DFT results

Q: What does r²SCAN+rVV10 give for CdGaBrCl4 [C2/m]?
A: The avg. Bader vol. (Cd) is 20.3 Å³, the avg. Bader vol. (Ga) is 11.2 Å³, the avg. Bader vol. (Br) is 38.0 Å³ and the avg. Bader vol. (Cl) is 34.0 Å³.

Q: What does r²SCAN give for Ag5Au2Ge [Pbam]?
A: The ρλ along the worst axis is 14.8 ×10⁻¹⁶ Ω m².

Task: estimate the r²SCAN result for CuGaSeS [I212121] (for T = 300 K).
Answer: phonon thermal conductivity along the a axis 6.8 W/m-K, phonon thermal conductivity along b 7.2 W/m-K and LTC along the c-axis 7.1 W/m-K

Q: What does MACE-MPA-0 (machine-learned potential) give for Ta5WCo4 [P4/mmm]?
A: The enthalpy of formation is -0.11 eV per atom.

Task: estimate the r²SCAN+D3(BJ) result for BaCuO2 [Cmcm].
Answer: enthalpy of formation -1.87 eV per atom

Q: What does r²SCAN give for Ti6CN [C2/m]?
A: The ρλ along the worst axis is 19.8 ×10⁻¹⁶ Ω m².

Task: estimate the r²SCAN with spin–orbit coupling result for AgInGeTe4 [I-4] (remark: The undoped crystal's own electrons and holes change the coefficient by 10 μV/K or more up to 10¹⁸ per cm³ at 900 K, and the second set's often at heavier doping and lower temperature too. Those values hang on the gap, and on giving electrons and holes the same relaxation time. r2SCAN usually makes a gap too narrow. HSE06 gives these bands a gap of 1.10 eV).
Answer: a-axis electrical conductivity per relaxation time σ/τ of the undoped material at 600 K 0.0033 ×10¹⁸ per Ω m s, a-axis electrical conductivity per relaxation time σ/τ of the undoped material at 900 K 0.073 ×10¹⁸ per Ω m s, σc/τ (undoped, 600 K) 0.0038 ×10¹⁸ per Ω m s and σc/τ (undoped, 900 K) 0.081 ×10¹⁸ per Ω m s

Q: What does r²SCAN+rVV10 give for C12H8Br2N2O2Ru [Pc]?
A: The electron density-of-states effective mass is 9.6 m₀, the conduction band effective density of states Nc at room temperature is 7.4e+20 cm⁻³, the energy separation to the next conduction band is 0.00 eV, the mh* is 4.3 m₀, the mdh* is 5.5 m₀ and the effective density of states in the valence band at room temperature is 3.3e+20 cm⁻³.